PBEsol+U predicts that FeTlKRbO4 (I-4) (remark: not the ground state) has a unit cell volume of 288.2 Å³ and a number of formula units Z of 2.
r2SCAN meta-GGA gives Pd2NiCa5N2 (P4/mmm) a unit cell volume (Z = 1) of 191.9 Å³.
DFT (PBEsol) gives W2Si3 (I4/mmm) a unit cell volume (Z = 2) of 136.1 Å³.
r2SCAN meta-GGA gives Ag3AuF12 (P-1) a unit cell volume (Z = 1) of 230.7 Å³.
r2SCAN meta-GGA predicts that ferroelectric TaLiO3 has a unit cell volume (hexagonal axes) of 315.3 Å³, a number of formula units Z of 6 and a volume per atom of 10.51 Å³.
HSE06 hybrid DFT predicts that Li2Te (P4/nmm) has a unit cell volume (Z = 2) of 127.0 Å³.
HSE06 hybrid DFT gives Mo3Nb2Hf (Cmmm) a unit cell volume of 203.9 Å³, a number of atoms in the cell of 12 and a volume per atom of 16.99 Å³.
r2SCAN meta-GGA gives InGa14Bi (Amm2) a unit cell volume of 647.0 Å³, a number of formula units Z of 2 and a volume per atom of 20.22 Å³.
r2SCAN+U gives LuVB2O6 (R-3) a unit cell volume (hexagonal axes) of 303.0 Å³, a number of formula units Z of 3 and a volume per atom of 10.10 Å³.
HSE06 hybrid DFT gives CuAgIr4 (Amm2) a unit cell volume of 170.3 Å³ and a number of formula units Z of 2.
DFT (PBE) gives hexagonal TiZnO3 a unit cell volume (hexagonal axes) of 319.8 Å³ and a number of formula units Z of 6.
r2SCAN meta-GGA predicts that Mg3Ge6P8 (P4332) has a unit cell volume of 1512 Å³ and a number of atoms in the cell of 68.
GFN1-xTB (tight binding) predicts that SbGa3P2As2 (R3m) has a unit cell volume (hexagonal axes, 24 atoms) of 583.6 Å³.
r2SCAN meta-GGA gives ScMg4Ca (F-43m) a unit cell volume of 613.9 Å³ and a number of formula units Z of 4.
DFT (PBE) gives Rh2Mn2N (I4/mmm) a unit cell volume (10 atoms) of 118.9 Å³ and a volume per atom of 11.89 Å³.
r2SCAN meta-GGA predicts that ZnZr (Pm-3m) has a unit cell volume (2 atoms) of 36.74 Å³ and a volume per atom of 18.37 Å³.
DFT (PBEsol) predicts that wolframite-type WMgO4 (P2/c) has a unit cell volume (12 atoms) of 131.4 Å³.
r2SCAN meta-GGA predicts that Ga4InAu3Sr2 (P-4m2) has a unit cell volume (Z = 1) of 219.0 Å³ and a volume per atom of 21.90 Å³.
r2SCAN meta-GGA gives Sr4NdMn5O15 (C2/m) a unit cell volume of 552.0 Å³ and a number of formula units Z of 2.
HSE06 hybrid DFT predicts that HfSi2C3 (Imm2) has a unit cell volume of 143.2 Å³ and a number of atoms in the cell of 12.
PET-MAD-S 1.6 (machine-learned potential) gives In3Cu2Au3Pd (P-62m) a unit cell volume (9 atoms) of 155.8 Å³.
DFT (PBEsol) predicts that Ru4NiAl5 (C2/m) has a unit cell volume (20 atoms) of 258.0 Å³.
DFT (PBEsol) gives Ga3N2P (P31m) a unit cell volume (Z = 2) of 167.6 Å³.
vdW-DF-cx predicts that TiAg2Al5 (I4/mmm) has a unit cell volume (Z = 2) of 255.3 Å³ and a volume per atom of 15.96 Å³.
HSE06 hybrid DFT predicts that LuKO2 (R-3m) has a unit cell volume (hexagonal axes) of 184.5 Å³ and a number of formula units Z of 3.
r2SCAN+D3(BJ) gives CuYTe2 (P2/m) a unit cell volume (8 atoms) of 219.1 Å³.
HSE06 hybrid DFT predicts that SnCd4GeO8 (C2/m) has a unit cell volume of 372.8 Å³ and a number of atoms in the cell of 28.
r2SCAN+rVV10 gives AlNaTe2 (I-42d) a unit cell volume (Z = 4) of 527.2 Å³.
r2SCAN+rVV10 gives Hf2PSe2 (R-3m) a unit cell volume (hexagonal axes) of 328.4 Å³, a number of formula units Z of 3 and a volume per atom of 21.89 Å³.
DFT (PBEsol) gives L12 FeNi3 (Pm-3m) a unit cell volume of 42.44 Å³, a number of formula units Z of 1 and a volume per atom of 10.61 Å³.
PET-OMAD-S (machine-learned potential) predicts that Zn2PbMg3S6 (P1) has a unit cell volume (Z = 1) of 263.2 Å³ and a volume per atom of 21.94 Å³.
r2SCAN meta-GGA predicts that Nb4CuNiAl6 (P2/m) has a unit cell volume (12 atoms) of 179.1 Å³.